formula & space group & case & method & result \\
\hline
Ba5Se4Br & Immm & - & r2SCAN+rVV10 & ⟨V_Bader⟩(Ba) 29.1 Å3; ⟨V_Bader⟩(Se) 43.1 Å3; ⟨V_Bader⟩(Br) 39.9 Å3 \\
ordered Hf0.5Zr0.5As0.5P0.5 & P6_3mc & Nb(Zr), 1 out of 8 & optB88-vdW & DOS within ~0.4 eV of EF 0.282 states/eV per atom \\
C11H9BrO4 & P21 & - & r2SCAN+rVV10 shifted to the HSE06 gap & zero-frequency electronic refractive index 1.91; electronic part of the relative permittivity (εel) 3.66; real part of the complex refractive index at 589 nm 2.07; zero-frequency electronic birefringence Δn(0) 0.614; optical anisotropy Δn (589 nm) 0.899; optical absorption edge at 1 μm⁻¹ (direct transitions only) 2.94 eV \\
Zr5Ni2Sb & I4/mcm & - & r2SCAN & formation energy per atom -0.5 eV/atom \\